Simulation summary

According to PBEsol, CdLaScO4 (I4mm) has a conventional cell volume (Z = 2) of 198.7 Å³.
At the r2SCAN level, trigonal CuNi2 (P-3m1, trigonal) shows a unit cell volume (3 atoms) of 32.37 Å³.
At the MACE-MPA-0 (machine-learned potential) level, trigonal Al2As5Ga4N (P3m1, trigonal) shows a volume of the conventional unit cell of 259.2 Å³, a number of formula units Z of 1 and a volume per atom of 21.60 Å³.
At the r2SCAN+U level, Cs2CoTeO6 (C2/m) shows a unit cell volume (Z = 2) of 368.0 Å³ and a volume per atom of 18.40 Å³.
According to SevenNet-0+D3(BJ) (machine-learned potential), monoclinic Bi2OSe2 (C2/m, monoclinic) has a unit cell volume (20 atoms) of 469.4 Å³.
At the r2SCAN+rVV10 level, tetragonal AsIn (P4/nmm, tetragonal) shows a cell volume V (Z = 2) of 97.05 Å³ and a volume per atom of 24.26 Å³.
At the PBE level, rhombohedral Au3GaSbZn3 (R3m, rhombohedral) shows a unit cell volume (hexagonal axes) of 453.8 Å³ and a number of formula units Z of 3.
At the PBEsol level, orthorhombic O8TiVW2 (Imm2, orthorhombic) shows a conventional cell volume (24 atoms) of 253.2 Å³.
At the r2SCAN level, monoclinic GaRhZn2 (P21/m, monoclinic) shows a volume of the unit cell of 112.5 Å³ and a number of atoms in the cell of 8.
At the r2SCAN+SOC level, ZnHg3S3Te (Pmn21) shows a cell volume V (16 atoms) of 418.1 Å³ and a volume per atom of 26.13 Å³.
At the PBE level, AuCu3-type ScIn3 (Pm-3m) shows a volume of the conventional unit cell of 92.47 Å³ and a number of formula units Z of 1.
At the r2SCAN level, La6AgSb5 (I4/mmm) shows a cell volume V of 1578 Å³ and a number of atoms in the cell of 48.
At the LDA level, Hg5ZnSe2Te4 (P3m1) shows a conventional cell volume of 370.2 Å³, a number of formula units Z of 1 and a volume per atom of 30.85 Å³.
At the r2SCAN+rVV10 level, monoclinic AgCl6K2V (C2/m, monoclinic) shows a unit cell volume (20 atoms) of 508.6 Å³ and a volume per atom of 25.43 Å³.
At the vdW-DF3-opt2 level, hexagonal CInTiV (P-6m2, hexagonal) shows a conventional cell volume of 112.1 Å³, a number of formula units Z of 2 and a volume per atom of 14.02 Å³.
According to PBEsol, cubic GdS (Fm-3m, cubic) (remark: not the ground state) has a unit cell volume of 168.5 Å³ and a number of formula units Z of 4.